First-principles data

Compound & Symmetry & Method & Remark & net magnetisation per formula unit [μB] \\
\hline
RuFeSr2O6 & No. 225 & r2SCAN-L & other calculations of this phase find no net moment & 7.26 \\
HgMnSeTe & No. 156 & DFT-HSE06 & not the ground state & 5.00 \\